Simulation summary

crystal  symmetry  method  result
BaMg2Si2O7  C2/c  r2SCAN  shear modulus G 42.7 GPa; Young modulus 106 GPa; Poisson ratio (ν) 0.24; D_calc 3.72 g/cm^3; bulk modulus 67.0 GPa; universal anisotropy factor A_U 0.49
Ir5Mn  Cm  r2SCAN  shear modulus G 145 GPa; Young modulus 375 GPa; Poisson ratio (ν) 0.30; D_calc 19.9 g/cm^3; bulk modulus 306 GPa; universal anisotropy factor A_U 0.36
Ga4SbAsP2  Pmn21  r2SCAN+rVV10  shear modulus G 48 GPa; Young modulus 118 GPa
ScCoTe  F-43m  r2SCAN  shear modulus G 74.1 GPa; Young modulus 184 GPa; Poisson ratio (ν) 0.25; D_calc 7.05 g/cm^3; bulk modulus 121 GPa; universal anisotropy factor A_U 0.13
InScSe2  R-3m  r2SCAN  shear modulus G 27 GPa; Young modulus 67 GPa
ZnK2H4  Pnma  r2SCAN  shear modulus G 13.1 GPa; Young modulus 32.0 GPa; Poisson ratio (ν) 0.22; D_calc 2.16 g/cm^3; bulk modulus 19.0 GPa; universal anisotropy factor A_U 0.02
TaHfCN  P-3m1  r2SCAN  shear modulus G 185 GPa; Young modulus 458 GPa
ZnBiO3  R3  r2SCAN  shear modulus G 34 GPa; Young modulus 95 GPa
SnAgRh2  Fm-3m  r2SCAN  shear modulus G 60.9 GPa; Young modulus 164 GPa; Poisson ratio (ν) 0.35; D_calc 11.3 g/cm^3; bulk modulus 182 GPa; universal anisotropy factor A_U 1.3
Ir3Ti2Mg  P4/mmm  r2SCAN  shear modulus G 96.3 GPa; Young modulus 246 GPa; Poisson ratio (ν) 0.28; D_calc 12.9 g/cm^3; bulk modulus 182 GPa; universal anisotropy factor A_U 0.29
GaDy4S2  Cmcm  r2SCAN  shear modulus G 41 GPa; Young modulus 104 GPa
IrCuBaO6  C2  r2SCAN  shear modulus G 28.8 GPa; Young modulus 77.2 GPa; Poisson ratio (ν) 0.34; D_calc 6.13 g/cm^3; bulk modulus 78.0 GPa; universal anisotropy factor A_U 1.1
La3CSb  P63/mmc  r2SCAN+rVV10  shear modulus G 26.7 GPa; Young modulus 67.9 GPa; Poisson ratio (ν) 0.27; D_calc 6.77 g/cm^3; bulk modulus 48.9 GPa; universal anisotropy factor A_U 0.35
Ru3Sr6O14  P3  r2SCAN+rVV10  shear modulus G 20 GPa; Young modulus 55 GPa
ScNi2Si3  I4/mmm  r2SCAN  shear modulus G 83.4 GPa; Young modulus 211 GPa; Poisson ratio (ν) 0.27; D_calc 4.87 g/cm^3; bulk modulus 149 GPa; universal anisotropy factor A_U 0.22
Zr2Ba3O6  I4/mmm  r2SCAN  shear modulus G 61 GPa; Young modulus 152 GPa
HoTlS2  R-3m  r2SCAN+rVV10  shear modulus G 31.1 GPa; Young modulus 78.4 GPa; Poisson ratio (ν) 0.26; D_calc 7.09 g/cm^3; bulk modulus 54.1 GPa; universal anisotropy factor A_U 0.62
Au2Ag4La3  C2/m  r2SCAN  shear modulus G 15.9 GPa; Young modulus 44.1 GPa; Poisson ratio (ν) 0.39; D_calc 9.36 g/cm^3; bulk modulus 57.6 GPa; universal anisotropy factor A_U 0.89
Pt2Mo-type Ni2Mo  -  r2SCAN  shear modulus G 103 GPa; Young modulus 272 GPa
La5Pb3  P63/mcm  r2SCAN  shear modulus G 24.8 GPa; Young modulus 63.2 GPa; Poisson ratio (ν) 0.27; D_calc 7.68 g/cm^3; bulk modulus 45.7 GPa; universal anisotropy factor A_U 0.08
perovskite TiMnO3  -  r2SCAN  shear modulus G 102 GPa; Young modulus 262 GPa
BiSc2As  P63/mmc  r2SCAN  shear modulus G 46.1 GPa; Young modulus 115 GPa; Poisson ratio (ν) 0.25; D_calc 6.53 g/cm^3; bulk modulus 76.4 GPa; universal anisotropy factor A_U 0.43
Mg2MnNb2O8  C2/c  r2SCAN+U  shear modulus G 64 GPa; Young modulus 166 GPa
Pt3PdCa2Ge4  P-4m2  r2SCAN  shear modulus G 26.7 GPa; Young modulus 74.5 GPa; Poisson ratio (ν) 0.39; D_calc 9.40 g/cm^3; bulk modulus 114 GPa; universal anisotropy factor A_U 1.4
Al8Au4SrSi  P4mm  r2SCAN  shear modulus G 48.9 GPa; Young modulus 127 GPa; Poisson ratio (ν) 0.30; D_calc 7.04 g/cm^3; bulk modulus 103 GPa; universal anisotropy factor A_U 0.21
TiTl2F6  P-3m1  r2SCAN+U+rVV10  shear modulus G 14 GPa; Young modulus 37 GPa
Co5Ti4Y  P4/mmm  r2SCAN  shear modulus G 76.7 GPa; Young modulus 194 GPa; Poisson ratio (ν) 0.27; D_calc 6.64 g/cm^3; bulk modulus 138 GPa; universal anisotropy factor A_U 0.02
VLuO3  Pnma  r2SCAN+U  shear modulus G 95.4 GPa; Young modulus 248 GPa; Poisson ratio (ν) 0.30; D_calc 8.31 g/cm^3; bulk modulus 202 GPa; universal anisotropy factor A_U 0.10
D0a Ni3Ta  -  r2SCAN  shear modulus G 90.4 GPa; Young modulus 241 GPa; Poisson ratio (ν) 0.34; D_calc 12.4 g/cm^3; bulk modulus 244 GPa; universal anisotropy factor A_U 0.46
VScCl6  P-31c  r2SCAN  shear modulus G 6 GPa; Young modulus 16 GPa
ZrThC2  R-3m  r2SCAN  shear modulus G 110 GPa; Young modulus 273 GPa
ZrLaSe3  Cmcm  r2SCAN+rVV10  shear modulus G 38.2 GPa; Young modulus 99.0 GPa; Poisson ratio (ν) 0.29; D_calc 6.22 g/cm^3; bulk modulus 79.3 GPa; universal anisotropy factor A_U 0.74